Cs$_2$La$_2$CeS$_6$ (space group C2/m), at 300 kelvin / r2SCAN+rVV10 / cubic anharmonic force as a percentage of the harmonic force at classical thermal displacements: 20 / percent of heat-carrying phonon scattering due to four-phonon processes: 10 / percentage contribution of tunneling to thermal conductivity: 5
C$_8$H$_{18}$N$_{10}$S$_2$ (space group P-1) / r2SCAN+rVV10 / density-of-states mass of conduction electrons: 6.3 mₑ / conduction-band effective DOS at room temperature: 4e+20 cm^-3 / energy distance from the lowest conduction band to the next: 2.22 eV / hole mass: 19 mₑ / density of states effective mass of holes: 12 mₑ / effective density of states at the valence band edge at room temperature: 9.9e+20 cm^-3
CsLiHgS$_2$ (space group Cmme), H$_{i}$, growth conditions giving the lowest defect formation energy / r2SCAN+rVV10 with HSE06 band edges (remark: further charges may be stable) / defect formation energy with E$_F$ halfway between the VBM and CBM: 1.51 eV
Y$_3$Zr$_2$N$_4$ (space group P-3m1) / r2SCAN+rVV10 / net spin moment: 0.00 μB/atom
Ag$_4$As (space group I4/m) / r2SCAN / avg. Bader charge (Ag): 0.08 e / avg. Bader charge (As): -0.31 e
NaCa$_2$IO$_6$ (space group P2$_1$/c), Na$_{Ca}$, Δμ from equilibrium with the host's decomposition products / r2SCAN with HSE06 band edges (remark: further charges may be stable) / defect formation energy with E$_F$ halfway between the VBM and CBM: 0.60 eV
Bi$_2$OS$_2$ (space group P4/nmm) / MACE-MPA-0+D3(BJ) (machine-learned potential) / G$_{VRH}$: 29.53 GPa / E$_{VRH}$: 78.30 GPa / c$_{11}$: 137.6 GPa / c$_{12}$: 86.85 GPa / c$_{13}$: 39.28 GPa / c$_{33}$: 97.72 GPa
NaSrFeH$_6$ (space group F-43m) / r2SCAN / electric field gradient (EFG) V$_{zz}$ at sodium nuclei: 0.127 ×10²¹ V/m² / Na quadrupolar asymmetry parameter η$_Q$: 0.00 / absolute value of eQV_zz/h at the sodium nucleus: 0.320 MHz / maximum sodium nuclear quadrupole resonance (NQR) frequency: 0.160 MHz / electric field gradient (EFG) V$_{zz}$ at strontium nuclei: 1.01 ×10²¹ V/m² / Sr quadrupolar asymmetry parameter η$_Q$: 0.00
BaLaAgTeS2 (space group Cmcm) / r2SCAN+rVV10 / ⟨V$_{Bader}$⟩(Ag): 20.8 Å^3 / ⟨V$_{Bader}$⟩(Ba): 28.7 Å^3 / ⟨V$_{Bader}$⟩(La): 21.8 Å^3 / ⟨V$_{Bader}$⟩(Te): 41.5 Å^3 / ⟨V$_{Bader}$⟩(S): 34.4 Å^3
SrNpO$_2$(SeO$_3$)$_2$ (space group P-1) / r2SCAN+U / V/N: 16.4 Å3/atom
GaInNAs (space group Pmn21), -2% biaxial strain in the (001) plane / PBEsol / V/N: 18.3 Å3/atom
GdY$_2$N$_3$ (space group P-3m1) / r2SCAN shifted to the HSE06 gap / calculated absorption onset relative to the band gap: 0.47 eV / photon energy at which the direct absorption coefficient reaches 10 μm⁻¹: 1.67 eV / direct optical absorption coefficient α at λ = 589 nm: 19 per μm / theoretical maximum power conversion efficiency of a 0.5 μm thick solar cell from direct absorption: 15.6 %
Sr$_4$Zn$_8$SnGeSi$_6$ (space group I-42m), under an applied pressure of 7.5 GPa / r2SCAN / calculated energy gap: 0.00 eV
AlNpO$_3$ (space group R-3c) / r2SCAN / magnitude of the spin contribution to the neptunium magnetic moment in the presence of SOC: 3.42 μ_B
huntite-type yttrium iron borate (space group R32) / r2SCAN+U / separation of the two highest valence bands in the VBM spin channel: 0.14 eV
BeZnSi$_2$P$_4$ (space group I-4), Si$_{Be}$, growth conditions giving the lowest defect formation energy / r2SCAN with HSE06 band edges (remark: further charges may be stable) / defect formation energy with E$_F$ halfway between the VBM and CBM: 0.56 eV
BaTi$_6$O$_{12}$ (space group C2/m) / r2SCAN+U / hull distance: 0.0 meV per atom / density: 4.46 g/cm^3
BaNbO$_3$(100) contact to ZrSiO$_4$(110) / r2SCAN+rVV10 with HSE06 band edges (remark: this method failed a lab check: a barrier's change between two metals on one substrate) / n-SBH: 1.26 eV / p-SBH: 5.23 eV
Zr$_3$Ni$_3$PdAs$_4$ (space group Pm) / r2SCAN / V/N: 16.8 Å3/atom
zinc tantalate (ZnTa$_2$O$_6$) (space group Imm2), (110) slab, top layer a half layer of O, then O and Ta, from the bulk band edges / r2SCAN / surface ionization energy: 7.62 eV
NaRuO$_3$ (space group R-3c) / r2SCAN (remark: not the ground state) / net spin moment: 0.45 μB/atom
Pd$_2$CuSn$_4$ (space group R-3m), under biaxial strain of +1% in the (11-20) plane / PET-MAD-S 1.6 (machine-learned potential) / V/N: 21.0 Å3/atom
NbPdB (space group Cmcm) / r2SCAN / elastic tensor component C$_{11}$: 329 GPa / elastic tensor component C$_{12}$: 197 GPa / elastic tensor component C$_{13}$: 211 GPa / elastic tensor component C$_{22}$: 314 GPa / elastic tensor component C$_{23}$: 177 GPa / elastic tensor component C$_{33}$: 366 GPa
B11 TiAg (space group P4/nmm), at 300 K / r2SCAN / median mean free path of heat-carrying phonons: 9.4 nm / median velocity of the phonons responsible for heat conduction: 2.3 km s⁻¹ / thermal-conductivity-weighted median phonon lifetime: 4.5 ps
Rb2CaCl2I2 (space group I4/mmm) / LAK / hole eff. mass (directional harmonic avg.): 1.330 mₑ
NdIr$_2$Ge$_2$ (space group P4/nmm) / HSE06 / calculated energy gap: 0.00 eV
α-quartz silica, Cr$_{i}$ diffusion, 2+ charge state, unpaired electrons: 4 / CCSD(T) embedded in RPA+ (remark: this method missed its lab check) / [0 0 1] migration barrier: 0.47 eV
RbK2TlI4 (space group #10) / r2SCAN+SOC / valence-band spin splitting Δ$_v$: 0.00 meV / spin-splitting parameter α of the valence band: 0.00 eV Å / conduction band spin-splitting energy: 0.00 meV / conduction band spin splitting parameter α$_c$: 0.00 eV Å
Fe$_2$GeO$_5$ (space group Cmcm) / r2SCAN+U / elastic tensor component C$_{11}$: 300 GPa / elastic tensor component C$_{12}$: 152 GPa / elastic tensor component C$_{13}$: 148 GPa / elastic tensor component C$_{22}$: 320 GPa / elastic tensor component C$_{23}$: 106 GPa / elastic tensor component C$_{33}$: 336 GPa
CuAu$_6$Sb (space group P4/mmm) / HSE06 / calculated energy gap: 0.00 eV
Ta$_{10}$NbV (space group C2/m) / HSE06 / calculated energy gap: 0.00 eV
Y2Mn17C2 (space group P1) / r2SCAN / ρλ along the worst axis: 49.9 ×10⁻¹⁶ Ω m² / current spin polarization: 21 %